Simulation summary

Ba2GeS4 (Pnma); TASK; calculated excess of the least direct gap over the band gap in TASK: 0.00 eV
Zn2GeS4 (I-42m); TASK; calculated excess of the least direct gap over the band gap in TASK: 0.20 eV
calcium magnesium nitride (P-3m1); TASK; calculated excess of the least direct gap over the band gap in TASK: 0.16 eV